(100) orthorhombic Mg2PN3 surface [No. 36], atoms: as cut by r2SCAN+rVV10 -> surface semilocal ionisation energy 3.25 eV, surface semilocal electron affinity -1.03 eV
Mn2PtAl [Pm] by r2SCAN -> largest atomic moment 3.77 μB, magnetisation 0.00 T, size of the spin polarisation at Fermi level 0.00 %, lead of parallel spins over the best other order -154 meV per magnetic atom
orthorhombic Sr2Ag4Zn3 [No. 69] by r2SCAN -> resistivity times mean free path along worst axis 16.3 ×10⁻¹⁶ Ω m²
Ge4P5N3 [R3] by PBEsol (remark: doubtful: the cell and its end members may not have kept one structure) -> energy of mixing from GeN2 and GeP2 in the Pa-3 structure 150.2 meV/atom